First-principles data

| compound | space group | system | theory | remark | result |
|---|---|---|---|---|---|
| HfS₂ | R3̄m, rhombohedral | 2D sheet, 4 layers | r2SCAN+rVV10 | - | surface electron affinity (EA) 5.2 eV |
| Mg(HF)₂(AsF₆)₂ | P1̄, triclinic | - | r2SCAN+rVV10 | - | 2p orbital population per F atom (occupied states) 5.6; fluorine 2p band centre (filled states only, valence band top at zero) -1.89 eV |
| Sr₂Mn₃As₂O₂ | I4̄m2, tetragonal | - | HSE06 | - | E_form -1.6 eV per atom |
| Cu3Mn2O8 | P-1 | - | r2SCAN+U shifted to the HSE06 gap | - | computed optical absorption onset relative to Eg 0.05 eV; direct absorption onset at α = 10 μm⁻¹ 2.70 eV; α_direct at λ = 589 nm 0.00 per μm; ideal solar cell efficiency for a 0.5 μm thick absorber with direct absorption only 9.4 % |
| BaZn2GaGe | I4mm | - | r2SCAN | - | Re(ε) at 633 nm 5.4; imaginary part of the dielectric function at 633 nm 17 |
| GaSb/InAs₁₋ₓSbₓ (x = 0.0625), (001) orientation, at the in-plane lattice constant of GaSb | - | - | HSE06 + SOC | - | conduction band offset (InAs₀.₉₃₇₅Sb₀.₀₆₂₅ relative to GaSb) -0.877 eV; valence band offset (GaSb relative to InAs₀.₉₃₇₅Sb₀.₀₆₂₅) 0.496 eV; computed Eg(GaSb) 0.589 eV; computed Eg(InAs₀.₉₃₇₅Sb₀.₀₆₂₅) 0.208 eV |
| Sc₂ZrIr₉ | P4/mmm, tetragonal | - | r2SCAN | - | plasma frequency ωp 5.41 eV; root mean square (RMS) electron velocity on the Fermi surface 3.97 ×10⁵ m/s; resistivity–mean free path product (ρλ) 7.51 ×10⁻¹⁶ Ω m²; ħω_p,min 4.93 eV; maximum Drude plasma frequency 5.64 eV; ρ0λ along the best axis 6.97 ×10⁻¹⁶ Ω m² |
| α-MoSi₂ | - | n-type conduction | HSE06 + SOC | - | thermopower S with 1e+18 carriers/cm³ at 600 K 4 μV K⁻¹; thermopower S with 1e+19 carriers/cm³ at 600 K 4 μV K⁻¹; thermopower S with 1e+20 carriers/cm³ at 600 K 4 μV K⁻¹; thermopower S with 1e+21 carriers/cm³ at 600 K -3 μV K⁻¹ |
| PdMgF₆ | R3̄, rhombohedral | on the lattice of PdZnF6 | r2SCAN | - | lowest optical-branch frequency at the BZ center (negative for an imaginary mode) 141.7 cm-1 |
| Cs₂KNpO₅ | Immm, orthorhombic | - | r2SCAN shifted to the HSE06 gap + SOC | - | long-wavelength limit of the optical refractive index n∞ 1.86; clamped-ion dielectric permittivity ε(∞) 3.47; 589 nm refractive index 1.92; birefringence in the long-wavelength limit 0.033; birefringence at 589 nm 0.034; direct absorption onset at α = 1 μm⁻¹ 2.84 eV |
| Cu₂HgIn₂S₅ | Cm, monoclinic | - | MACE-MPA-0 (machine-learned potential) | - | E_form -0.4 eV per atom |
| CaNiAl₃ | P2₁/m, monoclinic | - | r2SCAN | - | magnitude of the Ni quadrupole coupling constant 7.09 MHz; highest pure quadrupole resonance frequency of nickel 3.99 MHz |
| RuTiCN | Amm2, orthorhombic | - | r2SCAN+SOC | - | average DOS within approximately ±0.2 eV of the Fermi level 0.618 states/eV per atom |
| KZnF₃(110)/Ge(110) heterostructure, lattice match 2 | - | - | r2SCAN+rVV10 with HSE06 band edges | - | valence band offset (KZnF₃ relative to Ge) -4.71 eV; conduction band offset (KZnF₃ relative to Ge) 0.993 eV |
| Rb₄TlZn₃F₁₂ | Im3̄m, cubic | - | r2SCAN | - | computed band gap in the presence of spin-orbit coupling 0.48 eV |
| Mg2Co3O8 | P-1 | at 600 K | r2SCAN+U | - | κL,a 9.7 W/(m K); lattice contribution to the b-axis thermal conductivity 10 W/(m K); lattice thermal conductivity κl in the c direction 7.2 W/(m K) |
| AgCu4NiIn2 | Pm | - | PET-OMat-S (machine-learned potential) | - | bulk modulus B0 110 GPa |
| YFeW₂O₈ | P1̄, triclinic | - | r2SCAN+U | - | spacing between the uppermost valence band and the next one of like spin 0.69 eV |
| PtAu₂Zn₈ | C2/m, monoclinic | - | r2SCAN | - | σ_abs/V for a small spherical nanoparticle in water at λ = 400–700 nm 16 μm²/μm³; σ_abs/V for a small spherical nanoparticle in water at λ = 700–1350 nm 2.5 μm²/μm³ |
| LaYAgGa | F4̄3m, cubic | - | r2SCAN | - | 5d orbital population per La atom (occupied states) 2.3; barycentre of the filled part of the La 5d band referenced to the Fermi energy -2.12 eV; 4f orbital population per La atom (occupied states) 0.2; barycentre of the filled part of the La 4f band referenced to the Fermi energy -1.40 eV; 4d orbital population per Y atom (occupied states) 1.8; barycentre of the filled part of the Y 4d band referenced to the Fermi energy -1.96 eV |
| K2Sn(OH)6 | R-3 | - | r2SCAN | without LO-TO splitting | highest optical phonon frequency at Γ 3521 cm-1 |
| In₂MoO₅ | P2₁/c, monoclinic | - | r2SCAN | - | volume 12 Å^3/atom |
| wurtzite GaN | - | complex formed by a substitutional Sc impurity at the Ga site and a substitutional Sc impurity at the Ga site | r2SCAN | - | lowest obtained energy ΔE_min at 4.5 Å defect spacing and charge 0, measured from the closest-pair configuration 0.01 eV |
| Hf₂ZrN₄ | Cmcm, orthorhombic | - | HSE06 + SOC | - | intrinsic S at T = 600 K (DOS scattering model) -448 μV K⁻¹; intrinsic S at T = 900 K (DOS scattering model) -330 μV K⁻¹ |
| Cu2HgGeSe2S2 | C2 | Sb on Ge's site, in the growth that favours it most | r2SCAN with HSE06 band edges | - | formation energy E_f of the defect with charge +1 for a Fermi level at the top of the valence band 0.59 eV; formation energy E_f of the defect with charge 0 for a Fermi level at the top of the valence band 1.34 eV; formation energy E_f of the defect with charge -1 for a Fermi level at the top of the valence band 2.31 eV |
| CaIrSi₃ | I4mm, tetragonal | (001) face, top layer Ca, then Si | r2SCAN | - | work function φ 2.5 eV |
| film of Y(0001) on fluorite-structured CaF₂(110) | - | - | r2SCAN+rVV10 | - | equilibrium interface separation deq 2.55 Å |
| Ba2TmCu3O7 | Pmmm | - | PBEsol | - | E_form -1.9 eV per atom |
| VWC | P3m1, trigonal | - | r2SCAN | - | R at λ = 450 nm 53 %; R at λ = 550 nm 49 %; R at λ = 633 nm 55 %; R at λ = 650 nm 55 % |
| C₁₁H₁₀Cl₂N₄OZn | Fdd2, orthorhombic | - | r2SCAN+rVV10 and r2SCAN | - | elastic tensor component C44 6.9 GPa; elastic tensor component C55 4.4 GPa; elastic tensor component C66 4.4 GPa |
| NiPdTe₄ | P2/m, monoclinic | - | r2SCAN+rVV10 | - | 3d orbital population per Ni atom (occupied states) 8.8; barycentre of the filled part of the Ni 3d band referenced to the Fermi energy -2.51 eV; 4d orbital population per Pd atom (occupied states) 9.1; barycentre of the filled part of the Pd 4d band referenced to the Fermi energy -3.91 eV; 5s orbital population per Te atom (occupied states) 1.9; barycentre of the filled part of the Te 5s band referenced to the Fermi energy -11.77 eV |
| Sc₄RuIn | C2/c, monoclinic | - | r2SCAN | - | μ_Ru -0.09 μ_B |